Calculations on a sheet of C<sub>3</sub>N<sub>2</sub>H<sub>4</sub>I in No. 12 (1-layer) with r2SCAN+D3(BJ) yield a cleavage energy E<sub>cl</sub> of 0.26 J m-2.